Computed values

In$_{2}$CaP$_{2}$ in R$\bar{3}$m | DFT (r2SCAN) | cell volume V (hexagonal axes, 15 atoms) 372.7 Å³
NiLi$_{3}$O$_{2}$ in P4$_{2}$/mnm | DFT-PBEsol | conventional cell volume (Z = 2) 127.1 Å³